We ran EAM (force field) on NiPtAl [No. 62] and found that its conventional cell volume is 163.8 Å³ and its number of atoms in the cell is 12.
We ran PET-OMAD-S (machine-learned potential) on scandium (Sc) [No. 225] and found that its unit cell volume is 94.25 Å³ and its number of atoms in the cell is 4.
We ran LDA on Rb6TeSe5 [No. 157] and found that its unit cell volume is 430.9 Å³ and its number of formula units Z is 1.
When MgCdZn2O4 [No. 38] is calculated with PET-OMat-S (machine-learned potential), the unit cell volume is 224.7 Å³ and the number of atoms in the cell is 16.
When rock-salt GeSe [Fm-3m] is calculated with LDA, the unit cell volume is 167.4 Å³, the number of formula units Z is 4 and the volume per atom is 20.92 Å³.
When Al2Te5 [No. 36] is calculated with r2SCAN+D3(BJ), the unit cell volume is 920.6 Å³, the number of formula units Z is 4 and the volume per atom is 32.88 Å³.
When InBPSb [No. 160] is calculated with r²SCAN, the unit cell volume (hexagonal axes) is 517.0 Å³, the number of formula units Z is 6 and the volume per atom is 21.54 Å³.
We ran PET-OMat-S (machine-learned potential) on marcasite-type RuTe2 [Pnnm] and found that its cell volume V is 140.5 Å³ and its number of atoms in the cell is 6.
We ran GGA-PBEsol on CdZn2O3 [No. 156] and found that its cell volume V is 157.2 Å³ and its number of atoms in the cell is 12.
We ran MACE-MPA-0 (machine-learned potential) on Li8O2BrCl3 [No. 38] and found that its unit-cell volume is 399.6 Å³ and its number of formula units Z is 2.
We ran GGA-PBEsol on Ba2SnAl [Cm] and found that its unit-cell volume (8 atoms) is 332.1 Å³.
When Ba2MnNi2 [No. 164] is calculated with r2SCAN+rVV10, the cell volume V is 143.9 Å³, the number of formula units Z is 1 and the volume per atom is 28.79 Å³.